{"formula": "tetragonal Hf₂Ni₃Au", "sg": "P4mm", "xc": "r2SCAN meta-GGA", "N(EF) [per eV per atom]": 0.37}
{"formula": "trigonal TiMn₂O₆(101̄0) surface", "sg": "P3̄1m", "case": "film thickness 4.1 Å", "xc": "PBEsol+U", "remark": "not the ground state", "maximum local spin moment [μ_B]": 3.279}
{"formula": "MnCu4Al5", "sg": "P4/mmm", "xc": "DFT (PBEsol)", "magnetic moment per atom [μB per atom]": 0.1}
{"formula": "tetragonal ZrPd₄Zn₅", "sg": "P4/mmm", "xc": "r2SCAN meta-GGA", "closest Pd–Zn contact distance [Å]": 2.61, "closest Zr–Zn contact distance [Å]": 2.89}
{"formula": "tetragonal Ca₂LaAu₂", "sg": "P4/mbm", "xc": "r2SCAN meta-GGA", "bare conduction-electron plasma energy Ep [eV]": 2.86, "lowest bare plasma energy over all polarisations [eV]": 2.56, "lowest plasmon frequency [eV]": 3.70, "width Δ(ħω) of the transparency band above the plasmon [eV]": 0.00, "Q_LSP (−ε′/ε″) at 633 nm": 0.44, "solar absorptance αs (opaque) [%]": 38}
{"formula": "trigonal Sc₃AgGa₂", "sg": "P3̄m1", "xc": "r2SCAN meta-GGA", "plasma energy ħω_p [eV]": 2.58, "vF,rms [×10⁵ m/s]": 2.86, "figure of merit ρ0λ [×10⁻¹⁶ Ω m²]": 23.2, "lowest free-carrier plasma energy [eV]": 2.38, "maximum Drude plasma frequency [eV]": 2.67, "ρλ along the most favorable axis [×10⁻¹⁶ Ω m²]": 21.9}
{"formula": "hexagonal Zr₄SiC₂S", "sg": "P6̄m2", "xc": "r2SCAN meta-GGA", "hyperbolic window width [eV]": 0.00, "absorptive part ε2 of the interband dielectric function averaged from 800 to 2500 nm": 30}
{"formula": "Ca3La2", "sg": "R-3m", "case": "neutral Ca vacancy (next to 9 Ca and 3 La), 35-atom cell, Ca-rich", "xc": "DFT (PBEsol)", "E_f [eV]": 1.2}
{"formula": "hexagonal Sc₆PtSe₂", "sg": "P6̄2m", "xc": "DFT-LDA", "electronic density of states near the Fermi level (within about 0.4 eV) [states/eV per atom]": 1.062}
{"formula": "hexagonal BaAl(BO₃)F₂ (BABF)", "sg": "P6̄2c", "case": "electron carriers", "xc": "HSE06+SOC", "thermoelectric power at 600 K and a carrier density of 1e+18 cm⁻³ [μV K⁻¹]": -480, "thermoelectric power at 600 K and a carrier density of 1e+19 cm⁻³ [μV K⁻¹]": -284, "thermoelectric power at 600 K and a carrier density of 1e+20 cm⁻³ [μV K⁻¹]": -114}
{"formula": "melt-quenched amorphous P₁₅Te₅₀S₃₅", "xc": "r2SCAN+rVV10", "remark": "a learned potential made the glass", "harmonic cV at 500 K [J/(g K)]": 0.302, "harmonic cV at 600 K [J/(g K)]": 0.305}
{"formula": "hexagonal Nb₂CrB₆", "sg": "P6/mmm", "xc": "DFT-LDA", "electronic density of states near the Fermi level (within about 0.2 eV) [states/eV per atom]": 0.351, "spin polarization P close to the Fermi level [%]": -6.18, "maximum local spin moment [μ_B]": 1.192, "MAE per atom (> 0 for easy axis) [meV per atom]": 0.003, "magnetocrystalline anisotropy energy density (positive for an easy axis) [MJ/m³]": 0.050, "element-resolved orbital moment for the most magnetic element [μ_B]": -0.002}
{"formula": "triclinic Sr₄Nb₂O₉", "sg": "P1", "xc": "r2SCAN meta-GGA", "ΔE(VB1–VB2) [eV]": 0.14}
{"formula": "tetragonal Rb₂CeS₂Cl₂", "sg": "I4/mmm", "xc": "r2SCAN+rVV10", "hull distance [meV per atom]": 103, "cohesive energy per atom [eV atom⁻¹]": 4.20, "ρ_calc [g/cm³]": 3.21}
{"formula": "rhombohedral Pt₂AuB", "sg": "R3m", "xc": "r2SCAN meta-GGA", "interband ε2 at 0.5 eV": 11, "interband ε2 at 0.75 eV": 26, "interband ε2 at 1 eV": 28, "interband ε2 at 1.25 eV": 27, "interband ε2 at 1.5 eV": 27, "interband ε2 at 2 eV": 20}
{"formula": "Cs2RbAl3F12", "sg": "R-3m", "xc": "r2SCAN meta-GGA", "closest Al–F contact distance [Å]": 1.75, "closest Rb–F contact distance [Å]": 2.71, "closest Cs–F contact distance [Å]": 2.98}